Calculations on HfMgSc2N (space group P4/mmm, No. 123) with r2SCAN meta-GGA yield a highest NQR transition frequency for N of 0.266 MHz.